Computed values

Crystal & Functional & Interface energy [J/m²] \\
\hline
Ni2Si on Si(110), with segregated Pd & r2SCAN & 0.70 \\